Ta3S2 (I4/mmm); r2SCAN+rVV10; rigidity modulus: 64 GPa; E-modulus: 152 GPa